MoRb2OBr5 (I4mm) was studied in r2SCAN+U+rVV10, where its average molybdenum spin moment with its induced spin polarisation included equals 1 μ_B.
VS2Br2 (P-1) was studied in r2SCAN+rVV10, where its average vanadium spin moment with its induced spin polarisation included equals 1 μ_B.
Within r²SCAN, TaMnCuO6 (P42nm) is found to have an average copper spin moment with its induced spin polarisation included of 1.79 μ_B and an average manganese spin moment with its induced spin polarisation included of 2.91 μ_B.
NiIr2Zn (C2/m) was studied in r²SCAN, where its average nickel spin moment with its induced spin polarisation included equals 0.72 μ_B and its average iridium spin moment with its induced spin polarisation included equals 0.27 μ_B.
PtBaSbO6 (P312) was studied in r²SCAN, where its average platinum spin moment with its induced spin polarisation included equals 1 μ_B.
Within r2SCAN+U, KFeSe2O8 (C2/m) is found to have an average iron spin moment with its induced spin polarisation included of 5 μ_B.
SrMg2MnSe4 (Cmcm) was studied in r²SCAN, where its average manganese spin moment with its induced spin polarisation included equals 4.89 μ_B.
Within r2SCAN+U, Sr2MnF6 (P42/mnm) is found to have an average manganese spin moment with its induced spin polarisation included of 5 μ_B.
Ru2CoSr3O9 (P-3m1) was studied in r²SCAN, where its average cobalt spin moment with its induced spin polarisation included equals 3.08 μ_B and its average ruthenium spin moment with its induced spin polarisation included equals 2.7 μ_B.
MoInBaF6 (P-3) was studied in r2SCAN+U (remark: Some of its fitted couplings may be false, so none of these values can be relied on), where its average molybdenum spin moment with its induced spin polarisation included equals 3 μ_B.
Sr3Cr2NbO9 (P-3m1) was studied in r²SCAN, where its average chromium spin moment with its induced spin polarisation included equals 2.42 μ_B.
TlFeS2O8 (R-3) was studied in r2SCAN+U, where its average iron spin moment with its induced spin polarisation included equals 5 μ_B.
Within r²SCAN, Rh2MnK2S6 (C2/m) is found to have an average manganese spin moment with its induced spin polarisation included of 3 μ_B.
IrKIO6 (P312) was studied in r²SCAN, where its average iridium spin moment with its induced spin polarisation included equals 1 μ_B.
Within r2SCAN+U, SnCoAc2O6 (C2/m) is found to have an average cobalt spin moment with its induced spin polarisation included of 3 μ_B.
Within r2SCAN+U, BaCu2(PO4)2 (P-1) is found to have an average copper spin moment with its induced spin polarisation included of 1 μ_B.